Simulation summary

According to r2SCAN meta-GGA, orthorhombic AuGe2P4Si (space group Fmm2, orthorhombic) has a shear modulus of 39.0 GPa, an E of 100 GPa, a Poisson ratio (ν) of 0.29, a mass per unit volume of 5.10 g/cm³, an incompressibility K of 76.0 GPa and a universal elastic anisotropy index of 0.65.
According to HSE06 hybrid DFT, monoclinic CuO5PuSr (space group C2/c, monoclinic) has a calculated electronic band gap of 1.7 eV.